Computed values

Au2BiSb2 (R-3m), 121Sb Mössbauer spectrum by r2SCAN+rVV10 -> isomer shift against InSb (Sb) -1.38 mm/s, quadrupole coupling (Sb) -5.16 mm/s, field gradient Vzz (Sb) 11.8 ×10²¹ V/m², field gradient's asymmetry (Sb) 0.00